## Ge1 N4 Sn2 [P2_1/m]
LAK results
cell volume V: 217.7 Å³
number of atoms in the cell: 14

## Heusler Co2MnSi [Fm-3m]
rev-vdW-DF2 results
cell volume V (16 atoms): 175.7 Å³
volume per atom: 10.98 Å³

## Be3 S2 Te2 Zn1 [R3m]
vdW-DF-cx results
cell volume V (hexagonal axes, Z = 3): 473.8 Å³

## Ag2Cu7 [Immm]
MACE-MPA-0 (machine-learned potential) results
cell volume V (Z = 2): 242.3 Å³

## titanium niobium sulfide (Ti3NbS6) [R-3]
DFT (r2SCAN) results
cell volume V (hexagonal axes, 30 atoms): 544.2 Å³

## B1 Cl1 [P4_2/nmc]
HSE06+D3 results
cell volume V (16 atoms): 382.5 Å³
volume per atom: 23.91 Å³

## hafnium cobalt silicide (Hf4Co7Si6) [Im-3m]
DFT (r2SCAN) results
cell volume V: 446.4 Å³
number of formula units Z: 2
volume per atom: 13.13 Å³

## rubidium cadmium manganese fluoride (Rb4CdMn3F12) [Cmmm]
PBE+U results
cell volume V: 663.2 Å³
number of atoms in the cell: 40

## Fe2VSn [Fm-3m]
AM05 results
cell volume V (Z = 4): 206.9 Å³
volume per atom: 12.93 Å³

## In1 S1 Se2 Y4 [I4/mmm]
hybrid DFT (HSE06) results
cell volume V: 394.7 Å³
number of atoms in the cell: 16

## Sr4PdCuZn2 intermetallic [P-6m2]
DFT (r2SCAN) results
cell volume V (8 atoms): 266.2 Å³

## gallium aluminum antimonide (Ga2AlSb3) [I-4m2]
DFT (LDA) results
cell volume V (12 atoms): 340.5 Å³

## La4FeSn8 intermetallic [Pmm2]
DFT (r2SCAN) results
cell volume V (Z = 1): 369.8 Å³

## beta-cuprous bromide
DFT (LDA) results
cell volume V: 83.18 Å³
number of atoms in the cell: 4

## WC-type vanadium mononitride
r²SCAN+rVV10 results
cell volume V: 16.96 Å³
number of formula units Z: 1

## Sc8P2As2BiSb3 [C2/m]
DFT (r2SCAN) results
cell volume V (Z = 2): 726.8 Å³